We ran r²SCAN on trigonal BaHfP2O8 (P-3, #147) (temperature: 300 K) and found that its lattice thermal diffusivity is 0.69 mm²/s and its isochoric heat capacity is 1.94 MJ/(m³ K).